{"compound": "In2 Te3", "space_group": "Imm2", "system": "absolute temperature 300 K", "method": "r2SCAN+rVV10", "lattice thermal conductivity within one 100 nm grain (a) [W/(m K)]": 2.3, "lattice thermal conductivity within one 100 nm grain (b) [W/(m K)]": 1.0, "lattice thermal conductivity within one 100 nm grain (c) [W/(m K)]": 0.89}
{"compound": "Ba1 Ge1 O6 Te1", "space_group": "P-6c2", "system": "absolute temperature 300 K", "method": "r²SCAN", "lattice thermal conductivity within one 100 nm grain (a) [W/(m K)]": 7.6, "lattice thermal conductivity within one 100 nm grain (b) [W/(m K)]": 7.6, "lattice thermal conductivity within one 100 nm grain (c) [W/(m K)]": 3.4}
{"compound": "Hg1 Mg1 S2", "space_group": "R3m", "system": "absolute temperature 300 K", "method": "r²SCAN", "lattice thermal conductivity within one 100 nm grain (a) [W/(m K)]": 3.4, "lattice thermal conductivity within one 100 nm grain (b) [W/(m K)]": 3.4, "lattice thermal conductivity within one 100 nm grain (c) [W/(m K)]": 0.83}
{"compound": "As1 La2 O2 Sb1 Zn2", "space_group": "P4mm", "system": "absolute temperature 300 K", "method": "r²SCAN", "lattice thermal conductivity within one 100 nm grain (a) [W/(m K)]": 4.0, "lattice thermal conductivity within one 100 nm grain (b) [W/(m K)]": 4.0, "lattice thermal conductivity within one 100 nm grain (c) [W/(m K)]": 1.2}
{"compound": "I2 O6 Zn1", "space_group": "P2₁", "system": "absolute temperature 300 K", "method": "r²SCAN", "lattice thermal conductivity within one 100 nm grain (a) [W/(m K)]": 1.6, "lattice thermal conductivity within one 100 nm grain (b) [W/(m K)]": 0.94, "lattice thermal conductivity within one 100 nm grain (c) [W/(m K)]": 1.4}
{"compound": "Ba1 Ir1 O6 Ru1", "space_group": "P312", "system": "absolute temperature 300 K", "method": "r²SCAN", "lattice thermal conductivity within one 100 nm grain (a) [W/(m K)]": 5.3, "lattice thermal conductivity within one 100 nm grain (b) [W/(m K)]": 5.3, "lattice thermal conductivity within one 100 nm grain (c) [W/(m K)]": 1.9}
{"compound": "LiVO(PO4)", "space_group": "Pnma", "system": "at 300 K", "method": "r2SCAN+U", "lattice thermal conductivity within one 100 nm grain (a) [W/(m K)]": 2.4, "lattice thermal conductivity within one 100 nm grain (b) [W/(m K)]": 4.1, "lattice thermal conductivity within one 100 nm grain (c) [W/(m K)]": 2.8}
{"compound": "Cu1 Ga1 Hg2 S4", "space_group": "I-4", "system": "absolute temperature 300 K", "method": "r²SCAN", "lattice thermal conductivity within one 100 nm grain (a) [W/(m K)]": 0.70, "lattice thermal conductivity within one 100 nm grain (b) [W/(m K)]": 0.70, "lattice thermal conductivity within one 100 nm grain (c) [W/(m K)]": 0.57}
{"compound": "Cu2 Hg1 Se3 Sn1 Te1", "space_group": "Cm", "system": "absolute temperature 300 K", "method": "r2SCAN+rVV10", "lattice thermal conductivity within one 100 nm grain (a) [W/(m K)]": 1.2, "lattice thermal conductivity within one 100 nm grain (b) [W/(m K)]": 1.1, "lattice thermal conductivity within one 100 nm grain (c) [W/(m K)]": 0.91}
{"compound": "Al1 La1 Se2", "space_group": "Pm", "system": "absolute temperature 300 K", "method": "r²SCAN", "lattice thermal conductivity within one 100 nm grain (a) [W/(m K)]": 3.7, "lattice thermal conductivity within one 100 nm grain (b) [W/(m K)]": 5.0, "lattice thermal conductivity within one 100 nm grain (c) [W/(m K)]": 3.9}
{"compound": "Ba3 O9 Ru2 Zn1", "space_group": "P-3m1", "system": "absolute temperature 300 K", "method": "r²SCAN", "lattice thermal conductivity within one 100 nm grain (a) [W/(m K)]": 3.4, "lattice thermal conductivity within one 100 nm grain (b) [W/(m K)]": 3.4, "lattice thermal conductivity within one 100 nm grain (c) [W/(m K)]": 3.0}
{"compound": "Sm2OS2", "space_group": "P21/c", "system": "at 600 K", "method": "r²SCAN", "lattice thermal conductivity within one 100 nm grain (a) [W/(m K)]": 1.3, "lattice thermal conductivity within one 100 nm grain (b) [W/(m K)]": 1.7, "lattice thermal conductivity within one 100 nm grain (c) [W/(m K)]": 1.5}
{"compound": "S1 Si1", "space_group": "Cmc2₁", "system": "absolute temperature 600 K", "method": "r2SCAN+rVV10", "lattice thermal conductivity within one 100 nm grain (a) [W/(m K)]": 7.7, "lattice thermal conductivity within one 100 nm grain (b) [W/(m K)]": 0.43, "lattice thermal conductivity within one 100 nm grain (c) [W/(m K)]": 6.2}
{"compound": "Br3 Nb1 O1", "space_group": "P-42₁m", "system": "absolute temperature 300 K", "method": "r2SCAN+rVV10", "lattice thermal conductivity within one 100 nm grain (a) [W/(m K)]": 0.37, "lattice thermal conductivity within one 100 nm grain (b) [W/(m K)]": 0.37, "lattice thermal conductivity within one 100 nm grain (c) [W/(m K)]": 4.9}
{"compound": "Ca1 Cu2 O6 Sr3", "space_group": "Cm", "system": "absolute temperature 600 K", "method": "r²SCAN", "lattice thermal conductivity within one 100 nm grain (a) [W/(m K)]": 2.3, "lattice thermal conductivity within one 100 nm grain (b) [W/(m K)]": 2.9, "lattice thermal conductivity within one 100 nm grain (c) [W/(m K)]": 2.0}
{"compound": "Ag1 S4 Sc1 Sn1", "space_group": "Imma", "system": "absolute temperature 600 K", "method": "r²SCAN", "lattice thermal conductivity within one 100 nm grain (a) [W/(m K)]": 1.0, "lattice thermal conductivity within one 100 nm grain (b) [W/(m K)]": 0.93, "lattice thermal conductivity within one 100 nm grain (c) [W/(m K)]": 0.82}
{"compound": "Ca1 Cr2 Se4", "space_group": "P2/m", "system": "absolute temperature 300 K", "method": "r²SCAN", "lattice thermal conductivity within one 100 nm grain (a) [W/(m K)]": 5.0, "lattice thermal conductivity within one 100 nm grain (b) [W/(m K)]": 7.0, "lattice thermal conductivity within one 100 nm grain (c) [W/(m K)]": 3.2}
{"compound": "F1 Rh1 Se1", "space_group": "P3m1", "system": "absolute temperature 300 K", "method": "r2SCAN+rVV10", "lattice thermal conductivity within one 100 nm grain (a) [W/(m K)]": 17, "lattice thermal conductivity within one 100 nm grain (b) [W/(m K)]": 17, "lattice thermal conductivity within one 100 nm grain (c) [W/(m K)]": 1.5}
{"compound": "ilmenite-type MnVO₃", "space_group": "P-1", "system": "absolute temperature 600 K", "method": "r2SCAN+U", "lattice thermal conductivity within one 100 nm grain (a) [W/(m K)]": 3.6, "lattice thermal conductivity within one 100 nm grain (b) [W/(m K)]": 3.5, "lattice thermal conductivity within one 100 nm grain (c) [W/(m K)]": 3.1}
{"compound": "Fe1 O8 Pt3", "space_group": "P6₃mc", "system": "absolute temperature 600 K", "method": "r²SCAN", "lattice thermal conductivity within one 100 nm grain (a) [W/(m K)]": 6.7, "lattice thermal conductivity within one 100 nm grain (b) [W/(m K)]": 6.7, "lattice thermal conductivity within one 100 nm grain (c) [W/(m K)]": 2.3}
{"compound": "SrTm2O4", "space_group": "Pnma", "system": "at 600 K", "method": "r²SCAN", "lattice thermal conductivity within one 100 nm grain (a) [W/(m K)]": 1.8, "lattice thermal conductivity within one 100 nm grain (b) [W/(m K)]": 4.0, "lattice thermal conductivity within one 100 nm grain (c) [W/(m K)]": 1.7}
{"compound": "O6 Pt2 Sr3", "space_group": "C2/c", "system": "absolute temperature 300 K", "method": "r²SCAN", "lattice thermal conductivity within one 100 nm grain (a) [W/(m K)]": 4.1, "lattice thermal conductivity within one 100 nm grain (b) [W/(m K)]": 2.3, "lattice thermal conductivity within one 100 nm grain (c) [W/(m K)]": 4.0}
{"compound": "SnSiO3", "space_group": "P2/c", "system": "at 600 K", "method": "r²SCAN", "lattice thermal conductivity within one 100 nm grain (a) [W/(m K)]": 0.85, "lattice thermal conductivity within one 100 nm grain (b) [W/(m K)]": 0.93, "lattice thermal conductivity within one 100 nm grain (c) [W/(m K)]": 0.92}
{"compound": "PtF4", "space_group": "Fdd2", "system": "at 300 K", "method": "r²SCAN", "lattice thermal conductivity within one 100 nm grain (a) [W/(m K)]": 2.8, "lattice thermal conductivity within one 100 nm grain (b) [W/(m K)]": 3.6, "lattice thermal conductivity within one 100 nm grain (c) [W/(m K)]": 1.8}